Task: estimate the HSE06+D3 result for CuI (P-3m1, trigonal).
Answer: unit cell volume 101.2 Å³, number of atoms in the cell 4 and volume per atom 25.30 Å³

Task: estimate the HSE03 result for MnAlH6 (R-3) (remark: doubtful: it relaxed to a cell whose proportions differ from the given one's by over 8%).
Answer: conventional cell volume (hexagonal axes, Z = 3) 240.2 Å³ and volume per atom 10.01 Å³

Task: estimate the PBEsol result for Cu2HgAl2S5 (Cc, monoclinic).
Answer: cell volume (40 atoms) 777.0 Å³

Q: What does revPBE give for SnZnO2 (P3m1, trigonal)?
A: The unit cell volume is 197.0 Å³, the number of formula units Z is 3 and the volume per atom is 16.42 Å³.

Task: estimate the PBEsol result for Na2Cu2ZrSe4 (C2/m, monoclinic).
Answer: unit-cell volume 365.7 Å³, number of atoms in the cell 18 and volume per atom 20.32 Å³

Q: What does r2SCAN give for MgRh4Al3 (P4/mmm)?
A: The conventional cell volume (8 atoms) is 108.2 Å³.

Q: What does PBEsol give for NiAgIn2 (C2/m, monoclinic)?
A: The cell volume V (Z = 6) is 462.9 Å³.

Task: estimate the vdW-DF3-opt1 result for 2H-SnS2.
Answer: cell volume 68.13 Å³, number of atoms in the cell 3 and volume per atom 22.71 Å³